Simulation summary

Calculations on Mg₂B₂O₅ [P2₁/c] with r²SCAN yield a theoretical minimum direct energy gap of 6.10 eV. Calculations on Mg₃Te₂Cl₂ [I2₁3] with r²SCAN yield an average volume per atom of 25.4 Å³ per atom. With r²SCAN, we obtain for IrRh₂Mg [Cmmm] an occupation n_4d per Rh atom of 8.4, a centroid of the occupied Rh 4d PDOS (E_F = 0) of -2.56 eV, an occupation n_5d per Ir atom of 7.9 and a centroid of the occupied Ir 5d PDOS (E_F = 0) of -3.20 eV. Calculations on Mg10Si3O14(OH)4 [Pnnm] with r²SCAN yield a mean Bader charge on magnesium atoms of 1.75 e, a mean Bader charge on hydrogen atoms of 0.58 e, a mean Bader charge on silicon atoms of 3.30 e and a mean Bader charge on oxygen atoms of -1.65 e. Calculations on SrYPd2In4 [Amm2] with r²SCAN yield a worst-axis resistivity scaling figure of merit ρ_0 × λ of 19.6 ×10⁻¹⁶ Ω m². Calculations on GePSe [Pnna] with r²SCAN+rVV10 shifted to the HSE06 gap yield a long-wavelength index of refraction of 2.87, a high-frequency dielectric constant of 8.22, a real refractive index (589 nm) of 3.17, a long-wavelength refractive-index anisotropy of 0.150, a birefringence value (Δn) at λ = 589 nm of 0.193 and an absorption threshold for vertical transitions at α = 1 μm⁻¹ of 2.49 eV. Calculations on electrons in Ca2Ga2GeO7 [P21] with HSE06 + SOC yield an absolute Seebeck coefficient S(T = 300 K) at doping level N = 1e+18 cm⁻³ of -377 μV/K, an absolute Seebeck coefficient S(T = 300 K) at doping level N = 1e+19 cm⁻³ of -188 μV/K and an absolute Seebeck coefficient S(T = 300 K) at doping level N = 1e+20 cm⁻³ of -57 μV/K. Calculations on Au₈Cu₄Y [I4/mmm] with r²SCAN yield an absorption cross section per particle volume (C_abs/V) for a small sphere immersed in water, 400 to 700 nm of 23 μm²/μm³ and an absorption cross section per particle volume (C_abs/V) for a small sphere immersed in water, 700 to 1350 nm of 2.6 μm²/μm³. Calculations on C₁₆H₂₄B₂P₂ [P1̄] (pressure: 0.5 GPa) with HSE06+D3(BJ) yield a theoretical energy gap of 4.94 eV. Calculations on TaN(101̄0) (P6̄2m) deposited on Cr₂AlC(0001) with r²SCAN+rVV10 yield an ideal work of separation (W_sep) of 4.57 J m⁻², a closest atomic contact across the interface of 1.89 Å and a work function of TaN minus that of Cr₂AlC of -0.0958 eV. Calculations on LaNaFr₂Cl₆ [Fm3̄m] with r²SCAN+rVV10 shifted to the HSE06 gap yield a long-wavelength index of refraction of 1.68, a high-frequency dielectric constant of 2.82, a real refractive index (589 nm) of 1.70, an Abbe number (ν_d) of 46, an absorption threshold for vertical transitions at α = 1 μm⁻¹ of 6.57 eV and a theoretical E_onset − E_g of 0.09 eV. Calculations on holes in the valence band of TiSc₂CaO₆ [R3] with HSE06 + SOC yield a peak τ-scaled power factor σS²/τ at 300 K of 22 ×10¹⁰ W/(m K² s), a peak τ-scaled power factor σS²/τ at 600 K of 31 ×10¹⁰ W/(m K² s) and a peak τ-scaled power factor σS²/τ at 900 K of 32 ×10¹⁰ W/(m K² s).